Crystal; Space group; Theory; Result
LiTiRhPb; F-43m; r2SCAN; "unit-cell volume (16 atoms) 256.8 Å³; volume per atom 16.05 Å³"
orthorhombic NbPd3; #59; r2SCAN; "unit-cell volume (Z = 2) 122.6 Å³; volume per atom 15.33 Å³"
tetragonal Mg2Ir3PtGe4; #115; r2SCAN; "unit-cell volume 170.4 Å³; number of formula units Z 1"
In2Al2NP3; Amm2; GFN1-xTB (tight binding); unit-cell volume (Z = 2) 342.5 Å³
tetragonal MgCdSe2; #122; r2SCAN; "unit-cell volume 439.8 Å³; number of formula units Z 4"
orthorhombic Fe2Co5Al; #55; r2SCAN; "unit-cell volume (Z = 2) 182.1 Å³; volume per atom 11.38 Å³"
BaLaTe2; R-3m; r2SCAN+D3(BJ); unit-cell volume (hexagonal axes, 12 atoms) 451.9 Å³
tetragonal Zr2OsCu; #123; PBE; unit-cell volume (Z = 1) 70.58 Å³
tetragonal SrAgSi3; #107; HSE06; "unit-cell volume 197.4 Å³; number of formula units Z 2"
triclinic Nb2O4(CO3); #2; r2SCAN; unit-cell volume (20 atoms) 256.4 Å³
In3GaSb4Se4; Cm; r2SCAN+D3(BJ); unit-cell volume (24 atoms) 779.1 Å³
rhombohedral Ni3In2Se2; #166; r2SCAN+rVV10; unit-cell volume (hexagonal axes, Z = 3) 353.6 Å³
orthorhombic RbLiPu2Se4; #63; r2SCAN+rVV10; "unit-cell volume 897.0 Å³; number of formula units Z 4; volume per atom 28.03 Å³"
MoO3-II; #11; vdW-DF-cx; "unit-cell volume 101.5 Å³; number of formula units Z 2; volume per atom 12.69 Å³"
monoclinic Hf3TeSSe4; #8; vdW-DF-cx; "unit-cell volume (Z = 2) 455.8 Å³; volume per atom 25.32 Å³"
rhombohedral Ge3H12GaN; #160; r2SCAN+D3(BJ); "unit-cell volume (hexagonal axes) 633.5 Å³; number of atoms in the cell 51"
rhombohedral Co3NiSi4; #146; GFN1-xTB (tight binding); "unit-cell volume (hexagonal axes) 280.4 Å³; number of formula units Z 3"
ZrInC2; P2/m; PBEsol; unit-cell volume (12 atoms) 157.8 Å³
MoGeSi; I4mm; PET-OMat-S (machine-learned potential); "unit-cell volume (6 atoms) 86.68 Å³; volume per atom 14.45 Å³"
monoclinic AgCdMnF6; #15; PBE+U; "unit-cell volume 534.6 Å³; number of atoms in the cell 36; volume per atom 14.85 Å³"
YRu; P63/mmc; HSE03; "unit-cell volume 91.26 Å³; number of formula units Z 2"
cubic V4GaS8; -; PBEsol; unit-cell volume (Z = 4) 869.7 Å³
half-Heusler MgAuSn; F-43m; PBEsol; "unit-cell volume 264.1 Å³; number of atoms in the cell 12"
orthorhombic Y3RhPt2AlSn2; #38; r2SCAN; unit-cell volume (Z = 2) 374.0 Å³
antifluorite Rb2Se; Fm-3m; r2SCAN; "unit-cell volume (12 atoms) 519.5 Å³; volume per atom 43.29 Å³"
weberite-type Ag2Te2O7; -; r2SCAN; unit-cell volume (Z = 4) 565.8 Å³
hexagonal ordered Na0.75Li0.25S; #187; SevenNet-l3i5 (machine-learned potential); "unit-cell volume 170.2 Å³; number of atoms in the cell 8; volume per atom 21.27 Å³"
orthorhombic Hg3Zn2Al; #65; r2SCAN; "unit-cell volume 237.7 Å³; number of atoms in the cell 12; volume per atom 19.81 Å³"
monoclinic PdTa2Te5Se; #8; r2SCAN+rVV10; unit-cell volume (Z = 2) 483.3 Å³
hexagonal SnZrS2Te2; #187; optB88-vdW; "unit-cell volume 163.2 Å³; number of atoms in the cell 6"
Mg5Au; R32; PBEsol; unit-cell volume (hexagonal axes, 18 atoms) 355.9 Å³
Zn2As2O7; C2/m; PBE; unit-cell volume (22 atoms) 276.3 Å³